AlAs(110) covered by LaCuO2(01-12)
functional: r²SCAN+rVV10
work of separation (WoS): 0.88 J/m^2
minimum atom–atom distance between film and substrate: 1.78 Å
interfacial dipole energy: -1.85 eV